Calculated properties

At the r2SCAN level, Pd3CrSe4 (P-43m) (remark: With all its spins parallel, the crystal lies 0.45 meV per spin above this order in r2SCAN, which is far less than in the model. So its spins don't follow the model, and none of these values can be relied on) shows a mean spins within spheres (Cr) of 0.64 μB.
According to r2SCAN, Sc4FeSb (C2/c, #15) has a mean spins within spheres (Fe) of 2.00 μB.